{"compound": "NaSbTeO6", "space_group": "Imma", "method": "DFT (r2SCAN)", "net spin moment [μB per atom]": 0.00}
{"compound": "dirubidium tungstate", "space_group": "C2/m", "method": "hybrid DFT (HSE06)", "net spin moment [μB per atom]": 0.00}
{"compound": "GaTlF4", "space_group": "I4/mcm", "method": "r2SCAN+rVV10", "net spin moment [μB per atom]": 0.00}
{"compound": "NiMg3O4", "space_group": "P2/c", "method": "r2SCAN+U", "net spin moment [μB per atom]": 0.00}
{"compound": "NiLaCaO4", "space_group": "P4/mmm", "method": "DFT (r2SCAN)", "remark": "the magnetic order is undecided", "net spin moment [μB per atom]": 0.14}
{"compound": "Cs2NaTlBr6", "space_group": "Fm-3m", "method": "DFT (r2SCAN)", "net spin moment [μB per atom]": 0.00}
{"compound": "orthorhombic caustic soda", "method": "rev-vdW-DF2", "net spin moment [μB per atom]": 0.00}
{"compound": "PdYBr6", "space_group": "P-1", "method": "r2SCAN+rVV10", "net spin moment [μB per atom]": 0.00}
{"compound": "Pt2GdSi", "space_group": "Pnma", "method": "DFT (r2SCAN)", "net spin moment [μB per atom]": 1.79}
{"compound": "Pt3O4", "space_group": "Pm-3n", "method": "r2SCAN+rVV10", "net spin moment [μB per atom]": 0.00}
{"compound": "SnEu2F6", "space_group": "P-3m1", "method": "r2SCAN+rVV10", "remark": "the magnetic order is undecided", "net spin moment [μB per atom]": 1.55}
{"compound": "WAsSe", "space_group": "R-3m", "method": "DFT (r2SCAN)", "net spin moment [μB per atom]": 0.00}
{"compound": "ScOCl", "space_group": "Cmcm", "method": "r2SCAN+rVV10", "net spin moment [μB per atom]": 0.00}
{"compound": "hcp technetium", "space_group": "P6_3/mmc", "method": "r2SCAN+rVV10", "net spin moment [μB per atom]": 0.00}
{"compound": "In5Tl3Se8", "space_group": "P422", "method": "r2SCAN+rVV10", "net spin moment [μB per atom]": 0.00}
{"compound": "Pb5TlMg13", "space_group": "P3m1", "method": "DFT (r2SCAN)", "net spin moment [μB per atom]": 0.00}
{"compound": "GaCs2H3", "space_group": "P-3m1", "method": "HSEsol", "net spin moment [μB per atom]": 0.00}
{"compound": "1T-platinum disulphide", "method": "r2SCAN+rVV10", "net spin moment [μB per atom]": 0.00}
{"compound": "Sn2MgF6", "space_group": "P3m1", "method": "r2SCAN+rVV10", "net spin moment [μB per atom]": 0.00}
{"compound": "Pd2BaSb2", "space_group": "I4/mmm", "method": "r2SCAN+rVV10", "net spin moment [μB per atom]": 0.00}
{"compound": "MgTa2O6", "space_group": "P-31m", "method": "DFT (r2SCAN)", "net spin moment [μB per atom]": 0.00}
{"compound": "NbSe2ICl", "space_group": "P-1", "method": "r2SCAN+rVV10", "net spin moment [μB per atom]": 0.00}
{"compound": "Mo2W2N3", "space_group": "R3m", "method": "DFT (PBEsol)", "net spin moment [μB per atom]": 0.00}
{"compound": "CsTe2", "space_group": "C2", "method": "r2SCAN+rVV10", "net spin moment [μB per atom]": 0.00}
{"compound": "BaPb2Cl6", "space_group": "P-3m1", "method": "r2SCAN+rVV10", "net spin moment [μB per atom]": 0.00}
{"compound": "LuCsCl3", "space_group": "P6_3/mmc", "method": "r2SCAN+rVV10", "net spin moment [μB per atom]": 0.00}
{"compound": "Zn5Mg2Ge4TeO18", "space_group": "P3", "method": "DFT (PBEsol)", "net spin moment [μB per atom]": 0.00}
{"compound": "NiLaP", "space_group": "P-6m2", "method": "r2SCAN+rVV10", "net spin moment [μB per atom]": 0.00}
{"compound": "AgBaP", "space_group": "P6_3/mmc", "method": "DFT (r2SCAN)", "net spin moment [μB per atom]": 0.00}
{"compound": "Ga3Ni2", "space_group": "P-3m1", "method": "DFT (r2SCAN)", "net spin moment [μB per atom]": 0.00}
{"compound": "TlLiSe", "space_group": "Pnma", "method": "DFT (r2SCAN)", "net spin moment [μB per atom]": 0.00}
{"compound": "LiFeRuI6", "space_group": "P312", "method": "DFT (r2SCAN)", "net spin moment [μB per atom]": 0.00}